erbium monosilicide–silicon(110) interface, with segregated Ga / r²SCAN with HSE06 band edges (remark: this method failed its lab check; 4f levels left out) / n-type SBH: 0.58 eV / p-type SBH: 0.54 eV
P63/mmc Ti2AlC(0001) on Pn-3m SiC2N4(111) / r²SCAN+rVV10 with HSE06 band edges (remark: this method failed a lab check: a barrier's change between two metals on one substrate) / n-type SBH: 2.45 eV / p-type SBH: 3.11 eV
Fm-3m Pt(111) on P3121 AlAsO4(01-12), fit 2 / r²SCAN+rVV10 with HSE06 band edges (remark: this method failed a lab check: a barrier's change between two metals on one substrate) / n-type SBH: 2.78 eV / p-type SBH: 3.45 eV
Cs₂PtC₂(101̄0) covered by BaMoO₃(110) / r²SCAN+rVV10 with HSE06 band edges (remark: this method failed a lab check: a barrier's change between two metals on one substrate) / n-type SBH: 1.47 eV / p-type SBH: 0.0477 eV
lanthanum oxyfluoride (101) covered by ThNi₂(0001) / r²SCAN+rVV10 with HSE06 band edges (remark: this method failed a lab check: a barrier's change between two metals on one substrate) / n-type SBH: 3.23 eV / p-type SBH: 3.17 eV
palladium(111)/tetragonal zirconia-structured hafnium oxide (001) stack / r²SCAN+rVV10 with HSE06 band edges / n-type SBH: 2.44 eV
La₃TaO₇(100) covered by copper(100) / r²SCAN+rVV10 with HSE06 band edges (remark: this method failed a lab check: a barrier's change between two metals on one substrate) / n-type SBH: 2.86 eV / p-type SBH: 2.07 eV
titanium phosphide–germanium(110) interface / r²SCAN with HSE06 band edges (remark: this method failed its lab check) / n-type SBH: 0.45 eV / p-type SBH: 0.21 eV